triclinic Bi2CoO5 (P1) by r2SCAN+U+rVV10 => magnetic moment per formula unit 0.00 μB
cubic CaScFe4 (F-43m) by rev-vdW-DF2 (remark: another spin order may be lower) => magnetic moment per formula unit 5.33 μB
rhombohedral BaFe2SnO6 (R3) by r2SCAN+rVV10 => magnetic moment per formula unit 0.00 μB
rhombohedral CuHfO3 (R3c) by mBEEF (remark: another spin order may be lower) => magnetic moment per formula unit 1.0 μB
cubic TaCo2 (Fd-3m) by AM05 (remark: doubtful: the smearing may have much effect on the result) => magnetic moment per formula unit 0.00 μB
monoclinic YMg3BeB27 (Cm) by r²SCAN => magnetic moment per formula unit 0.00 μB
tetragonal LaMnFeSn2 (I-4m2) by MS1 (remark: not the ground state) => magnetic moment per formula unit 6.36 μB
orthorhombic Pr2TeSe2 (Pnma) by r²SCAN (remark: 4f moments left out) => magnetic moment per formula unit 0.00 μB
PrPt (Cmcm) by PBEsol (remark: 4f moments left out) => magnetic moment per formula unit 0.00 μB
ScIn8Ga16Al7O48 (C2) by r2SCANh => magnetic moment per formula unit 0.00 μB
rhombohedral CsPrS2 (R-3m) by HSE06 (remark: other calculations of this phase find no net moment) => magnetic moment per formula unit 2.0 μB
orthorhombic Te2SeO7 (Pmn2_1) by r2SCAN+D4 => magnetic moment per formula unit 0.00 μB
baddeleyite-type hafnium(IV) oxide by HSE06 => magnetic moment per formula unit 0.00 μB
cubic LiSr2MnH6 (Fm-3m) by r2SCANh => magnetic moment per formula unit 0.00 μB
monoclinic KVMoO6 (Cm) by r2SCAN+rVV10 => magnetic moment per formula unit 0.00 μB
Zr3PdPt2Sn3 (P3m1) by PBE => magnetic moment per formula unit 0.00 μB
MnO (P-6m2) by r2SCAN+U => magnetic moment per formula unit 0.00 μB
tetragonal Mn5Tl2Al (I4/mmm) by vdW-DF-cx (remark: not the ground state) => magnetic moment per formula unit 10.23 μB
orthorhombic Al5Mo7N14 (Cmcm) by PBEsol => magnetic moment per formula unit 0.00 μB
hexagonal Nb3VAu3 (P-6m2) by r²SCAN (remark: not the ground state) => magnetic moment per formula unit 2.09 μB
tetragonal MnPd8 (I4/mmm) by r²SCAN => magnetic moment per formula unit 6.79 μB
trigonal Sr2MgBr6 (P-31m) by HSE06+D3 => magnetic moment per formula unit 0.00 μB
tetragonal LuCo2Ni (P4/mmm) by WC (remark: another spin order may be lower) => magnetic moment per formula unit 2.54 μB
hexagonal HfNbI6 (P-62m) by r2SCAN+D4 => magnetic moment per formula unit 2.0 μB
cubic Fe8Co7Cu (Pm-3m) by r²SCAN => magnetic moment per formula unit 36.57 μB
CrTh2N3 (Immm) by r²SCAN => magnetic moment per formula unit 0.00 μB
Cu3Au-type MnPt3 by LDA => magnetic moment per formula unit 4.08 μB
monoclinic VSnSe4 (C2/m) by EV93 (remark: other calculations of this phase find no net moment) => magnetic moment per formula unit 1.03 μB
orthorhombic CsZr3Te2 (Cmcm) by rev-vdW-DF2 => magnetic moment per formula unit 0.00 μB
tetragonal Sc2Sn3Bi (I4_1/amd) by r²SCAN => magnetic moment per formula unit 0.00 μB
trigonal MgSb2O6 (magnesium antimonate) (P-31m) by PBE => magnetic moment per formula unit 0.00 μB
cubic CsAuBr3 (Pm-3m) by r²SCAN => magnetic moment per formula unit 0.00 μB